SrRhSn3 (I4mm) by r2SCAN => states at the Fermi level per eV per atom of its element (Sr 4d) 0.24, states at the Fermi level per eV per atom of its element (Rh 4d) 0.38, states at the Fermi level per eV per atom of its element (Sn 5s) 0.057, states at the Fermi level per eV per atom of its element (Sn 5p) 0.29